Task: estimate the r²SCAN result for the yttrium tungsten nitride YWN3 in Pmc2_1.
Answer: ΔE_hull 37 meV/atom, cohesive energy 6.48 eV atom⁻¹, density 8.07 g/cm³ and heat of formation with spin-orbit effects included -1.174 eV atom⁻¹

Task: estimate the r2SCAN+rVV10 with HSE06 band edges result for KYS2 (0001) (R-3m) covered by GaGeTe (0001) (R-3m).
Answer: valence band offset (GaGeTe relative to KYS2) -0.36 eV and conduction band offset (GaGeTe relative to KYS2) -2.81 eV

Task: estimate the r2SCAN+rVV10 result for Li at the Mn position in Mn2Co5Ni intermetallic in I4/mmm (substituted fraction x = 1/8).
Answer: DOS near E_F (about ±0.4 eV) 0.847 states/eV per atom, spin polarization P close to the Fermi level -59.54 %, total spin magnetic moment of the cell 62.81 μ_B and max. atomic spin moment m_s 3.515 μ_B

Q: What does r²SCAN give for Co3Pd3Pt2 intermetallic in Cmmm?
A: The C44 is 128 GPa, the C55 is 119 GPa and the C66 is 99.4 GPa.

Q: What does r2SCAN+rVV10 give for KTiW3Si8N16 in P-6m2?
A: The volume per atom is 12.0 Å³/atom.

Q: What does vdW-DF-cx give for palladium monotelluride (11-20) in R3m (16.6 Å thick)?
A: The electron work function is 4.77 eV.

Task: estimate the r²SCAN result for Y5NiZn4 intermetallic in P4/mmm.
Answer: ε_2 at 3 eV excluding the intraband (Drude) term 12 and ε_2 at 5 eV excluding the intraband (Drude) term 5.6

Task: estimate the r²SCAN result for niobium dioxide in P2_1/c.
Answer: vibrational Helmholtz free energy at 50 K 68 meV/atom, vibrational Helmholtz free energy at 100 K 67 meV/atom, vibrational Helmholtz free energy at 200 K 59 meV/atom, vibrational Helmholtz free energy at 298 K 45 meV/atom, vibrational Helmholtz free energy at 600 K -37 meV/atom and vibrational Helmholtz free energy at 1000 K -200 meV/atom

Task: estimate the r2SCAN+rVV10 result for the calcium cadmium zinc selenide CaCdZn2Se4 in I-4.
Answer: maximum directional lattice thermal conductivity at 300 K from the Boltzmann transport equation with r2SCAN 2.06 W/(m·K)

Task: estimate the r2SCAN+U+rVV10 shifted to the HSE06 gap result for Fe2PdBr6Cl2 in P-3.
Answer: ordinary refractive index at 589 nm 2.70 and index of refraction for c-polarized light (589 nm) 2.54

Task: estimate the r²SCAN result for C5H9ErN2O8 in C222_1 (remark: signs depend on the cell's orientation).
Answer: second-harmonic generation coefficient d14 0.30 pm/V

Task: estimate the r²SCAN result for the lanthanum palladium aluminum germanide LaPdAl2Ge in I4mm.
Answer: resistivity–mean free path product along the worst axis 26.7 ×10⁻¹⁶ Ω m²

Task: estimate the r²SCAN result for a (331)-oriented surface of HfVPd6 intermetallic in Fm-3m.
Answer: E_surf 1.97 J m-2

Task: estimate the r2SCAN+rVV10 with HSE06 band edges result for S vacancy in Zr2Se3S in Pmn21 (remark: further charges may be stable).
Answer: no. of unpaired electrons for defect charge +2 0.00, no. of unpaired electrons for defect charge +1 1 and no. of unpaired electrons for defect charge 0 0.00

Task: estimate the r2SCAN with HSE06 band edges result for a Te-on-Ge antisite in MgGeTeO6 in P-31c (remark: further charges may be stable).
Answer: zero-phonon line for hole capture in charge state +1 3.20 eV, lattice relaxation energy for hole capture by the +1 charge state 1.36 eV, average phonon energy for hole capture in charge state +1 73 meV, lower bound to the Huang-Rhys S factor for hole capture at a centre in charge state +1 18.6, ΔE_b (classical, nonradiative hole capture, q = +1) 0.62 eV and emission peak energy for radiative hole capture in charge state +1 1.84 eV

Task: estimate the r²SCAN result for germanium(IV) nitride in I-43d (remark: signs depend on the cell's orientation).
Answer: electro-optic tensor element r41 -1.07 pm/V

Task: estimate the DD-r2SCANH result for the calcium indium titanium oxide CaIn2TiO6 in R3 (under 3 GPa pressure).
Answer: computed minimum vertical band gap 5.354 eV

Q: What does the study of adsorption in HSE06 (starting from r2SCAN's structures) give for a (0001)-oriented surface of lanthanum zinc palladium oxide La2ZnPdO6 in R-3?
A: The E_ad of H using HSE06 is -1.313 eV.

Task: estimate the PET-OMat-S (machine-learned potential) result for Mg2Pt9Ir intermetallic in P4/mmm.
Answer: bulk modulus B 202 GPa

Task: estimate the r2SCAN + SOC result for Ti2Sn intermetallic in P6_3/mmc (remark: The undoped crystal's own electrons and holes change the coefficient by 10 μV/K or more up to 10²¹ per cm³ at 300 K, up to 10²¹ at 600 K and up to 10²¹ at 900 K, and the second set's often at heavier doping and lower temperature too. Those values hang on the overlap, and on giving electrons and holes the same relaxation time. HSE06 gives these bands no gap).
Answer: Seebeck coefficient α at 300 K without doping 16 μV/K, Seebeck coefficient α at 600 K without doping 8 μV/K and Seebeck coefficient α at 900 K without doping 8 μV/K

Q: What does r²SCAN give for Zr2FeIn intermetallic in P4/mmm?
A: The T_MFA is 708 K and the Curie-Weiss temperature θ_CW is 708 K.

Q: What does r2SCAN+U give for Cu5FeO8 in F-43m?
A: The bulk/shear modulus ratio is 3.00, the longitudinal wave speed c_L is 6.81 km s⁻¹, the transverse wave speed c_T is 3.27 km s⁻¹, the Debye-averaged speed of sound is 3.68 km s⁻¹, the Debye temperature T_D is 508 K and the minimum lattice contribution to the thermal conductivity is 1.6 W/(m·K).

Q: What does r2SCAN+rVV10 with HSE06 band edges give for a Se-on-As antisite in Ba2AsSe3Br in Pnma (in the growth limit that most favours this defect) (remark: further charges may be stable)?
A: The formation energy at the VBM for charge state +1 is -0.18 eV, the formation energy at the VBM for charge state 0 is 1.00 eV, the formation energy at the VBM for charge state -1 is 2.33 eV, the formation energy at the VBM for charge state -2 is 4.41 eV and the formation energy at the VBM for charge state -3 is 6.35 eV.

Task: estimate the r²SCAN result for CaSc4 intermetallic in I4/mmm.
Answer: average Ca Bader charge 1.04 e

Task: estimate the r²SCAN result for a (10-11)-oriented surface of scandium hafnium nitride Sc2HfN2 in R-3m (top layer Sc, then N and Hf).
Answer: electron work function 3.25 eV

Q: What does r²SCAN give for PdAg4Au2 in Cmmm?
A: The CIELAB lightness L* is 82, the redness (a*) is 3, the b* is 10 and the CIELAB chroma is 10.

Task: estimate the GGA-PBEsol result for Ge2PN3 in P2_1 (remark: doubtful).
Answer: m_e* 0.60 m₀

Task: estimate the r²SCAN result for the strontium germanide Sr2Ge3 in Cmcm.
Answer: reflectance at 450 nm 41 %, reflectance at 550 nm 36 %, reflectance at 633 nm 42 % and reflectance at 650 nm 42 %

Task: estimate the r2SCAN+rVV10 with HSE06 band edges result for I at the Te position in InGeTe3 in P-31m (in the growth limit that most favours this defect).
Answer: midgap formation energy 0.76 eV

Q: What does r2SCAN+rVV10 give for Ca2Eu2BiAsO in I4mm?
A: The net μ_spin (SOC) is 13.96 μB per formula unit.

Task: estimate the r2SCAN+rVV10 and r2SCAN result for the tungsten molybdenum telluride W2MoTe6 in P3m1.
Answer: isotropic average of the electronic dielectric tensor 13.83

Q: What does HSE give for CsAgBeCl4 in P21/m?
A: The computed smallest direct gap is 5.13 eV and the bandgap calculated with spin–orbit coupling (SOC) is 5.02 eV.